DFT results

r2SCAN run on Rh6Ba5O18 in Im-3 finished: compression modulus = 114 GPa
r2SCAN run on Ga3Rh2Ca3 in Pnma finished: ρλ along the worst axis = 59.9 ×10⁻¹⁶ Ω m²